DFT results

Q: What does r2SCAN give for CrIr3 (Pm-3m)?
A: The unit cell volume (Z = 1) is 55.13 Å³.

Task: estimate the r2SCAN result for Ni₅Co₃Sc₂ (R3m, rhombohedral).
Answer: unit cell volume (hexagonal axes) 1131 Å³ and number of formula units Z 9

Q: What does RPBE give for Ir3Ge7-type trimolybdenum heptaantimonide?
A: The unit cell volume is 918.8 Å³, the number of formula units Z is 4 and the volume per atom is 22.97 Å³.

Q: What does r2SCAN+rVV10 give for zinc-blende GeSi?
A: The unit cell volume is 169.3 Å³ and the number of formula units Z is 4.

Task: estimate the r2SCAN result for EuAuP (P63/mmc).
Answer: unit cell volume 132.2 Å³ and number of formula units Z 2

Q: What does rSCAN give for aluminium antimonide (AlSb) (F4̄3m, cubic)?
A: The unit cell volume is 236.3 Å³ and the number of formula units Z is 4.

Q: What does r2SCAN give for Zn₂Ba (Imma, orthorhombic)?
A: The unit cell volume (12 atoms) is 308.8 Å³.

Q: What does r2SCAN give for La₄RbAs₂Te₃ (P6₃/mmc, hexagonal)?
A: The unit cell volume (Z = 2) is 695.6 Å³ and the volume per atom is 34.78 Å³.